r2SCAN+SOC run on orthorhombic V₅W₃ (space group Cmmm) finished: unit cell volume (Z = 2) = 227.9 Å³
PET-OMat-S (machine-learned potential) run on monoclinic TiRuV₄W₂O₂₀ (space group Pm) finished: cell volume V = 459.0 Å³, number of atoms in the cell = 28, volume per atom = 16.39 Å³
PBE run on Mo2Ir2NiSi4 (space group P3m1) finished: unit cell volume = 141.2 Å³, number of atoms in the cell = 9
MEAM (force field) run on MnFeCo2Ni4 (space group Pmm2) finished: volume of the conventional unit cell = 90.03 Å³, number of formula units Z = 1
PBEsol run on orthorhombic IrAl₃ (space group Pnma) finished: unit-cell volume = 253.0 Å³, number of atoms in the cell = 16, volume per atom = 15.81 Å³
PBEsol run on cubic YNp₃Sb₄ (space group Pm-3m) finished: volume of the conventional unit cell (8 atoms) = 228.7 Å³, volume per atom = 28.58 Å³
HSE06 run on tetragonal RbF₂ (space group I4/mmm) finished: cell volume V (Z = 2) = 118.0 Å³
OFR2 run on rhombohedral InGeSb₂ (space group R-3m) finished: cell volume (hexagonal axes, Z = 3) = 306.5 Å³
r2SCAN run on trigonal LiAlGeSi₆As₂ (space group P3m1) finished: unit cell volume (11 atoms) = 231.4 Å³
r2SCAN run on cubic Cs₂NiCdH₆ (space group Fm-3m) finished: unit cell volume = 694.0 Å³, number of formula units Z = 4
r2SCAN run on rhombohedral Ag₄Tl₃ (space group R-3m) finished: volume of the unit cell (hexagonal axes, Z = 3) = 477.5 Å³
PBE+U run on LuEu2Ni2P3 (space group Cmcm) finished: volume of the conventional unit cell (32 atoms) = 612.5 Å³, volume per atom = 19.14 Å³